HSE gives lithium substituting for cadmium (Li_Cd) in wurtzite-stannite copper cadmium germanium selenide a transition level above valence band (0/-1) of 0.05 eV and a transition level below conduction band (0/-1) of 0.89 eV.
HSE predicts that S on Si's site next to Zn on Si's site in diamond cubic Si (space group Fd-3m) (remark: at or just beyond a band edge in HSE06) has a transition level above valence band (0/-1) of 1.24 eV and a transition level below conduction band (0/-1) of -0.10 eV.
DD-RSH-CAM gives fluorine substituting for oxygen (F_O) in monoclinic KPO3 (potassium metaphosphate) (space group P2_1/c) (Wyck. 4e, frac. coords [0.27, 0.55, 0.03]) a transition level above valence band (+1/-1) of 6.80 eV and a transition level below conduction band (+1/-1) of 3.58 eV.
r²SCAN+rVV10 with HSE06 band edges gives an interstitial hydrogen atom (H_i) in monoclinic Ge3SeS2 (space group P2_1/m) a transition level above valence band (+1/-1) of 0.40 eV and a transition level below conduction band (+1/-1) of 0.50 eV.
r²SCAN with HSE06 band edges predicts that antisite vanadium on the indium sublattice in orthorhombic indium orthovanadate has a transition level above valence band (+2/+1) of 1.29 eV, a transition level below conduction band (+2/+1) of 3.42 eV, a transition level above valence band (+1/0) of 2.52 eV, a transition level below conduction band (+1/0) of 2.19 eV, a transition level above valence band (0/-1) of 3.79 eV and a transition level below conduction band (0/-1) of 0.92 eV.
HSE gives carbon substituting for sulfur (C_S) in zincblende zinc(II) sulfide a transition level above valence band (-1/-2) of 2.03 eV and a transition level below conduction band (-1/-2) of 1.34 eV.
r²SCAN+rVV10 with HSE06 band edges predicts that interstitial H in MgHg2Se3 (space group Imm2) has a transition level above valence band (+1/0) of 0.96 eV and a transition level below conduction band (+1/0) of 0.01 eV.
r²SCAN predicts that a vacancy of Mo next to a vacancy of Mo in 2H-MoS2 (space group P63/mmc) (remark: v_Mo–v_Mo(-1) can rearrange into a lower defect; v_Mo–v_Mo can rearrange into a lower defect; the host may rearrange around v_Mo–v_Mo(-1)) has a transition level above valence band (0/-1) of 0.05 eV.
DD-RSH-CAM gives tellurium substituting for antimony (Te_Sb) in half-Heusler TmPtSb (remark: further charges may be stable; 4f levels left out) a transition level above valence band (+1/0) of 0.62 eV and a transition level below conduction band (+1/0) of 0.00 eV.
HSE predicts that an oxygen vacancy defect (v_O) in orthorhombic scandium(III) molybdate (on the 8d position, fractional coordinates 0.24, 0.32, 0.49) (remark: further charges may be stable) has a transition level above valence band (+2/+1) of 3.56 eV, a transition level below conduction band (+2/+1) of 1.59 eV, a transition level above valence band (+1/0) of 3.97 eV and a transition level below conduction band (+1/0) of 1.17 eV.
r²SCAN+rVV10 with HSE06 band edges predicts that I on Te's site in 3R-MoTe2 (space group R3m) (site 3a at 0 0 0.42) (remark: further charges may be stable) has a transition level above valence band (+1/0) of 1.09 eV and a transition level below conduction band (+1/0) of 0.15 eV.
HSE predicts that sulfur substituting for oxygen (S_O) in triclinic Li4WO5 (space group P-1) (2i position, fractional coordinates 0.17, 0.81, 0.57) has a transition level above valence band (+4/0) of 2.18 eV and a transition level below conduction band (+4/0) of 2.88 eV.